Crystal & Space group & Case & Method & Result \\
\hline
SrCaCoF$_{7}$ & Pnma & - & r2SCAN+U shifted to the HSE06 gap & refractive index at long wavelengths 1.50; electronic permittivity 2.26; refractive index at 589 nm 1.52; birefringence at long wavelengths 0.039; birefringence at 589 nm 0.045; Abbe number 43 \\
Ba$_{2}$InSb$_{2}$ & Cmc2$_{1}$ & 121Sb Mössbauer parameters & r2SCAN+rVV10 & mean isomer shift against InSb 0.19 mm/s \\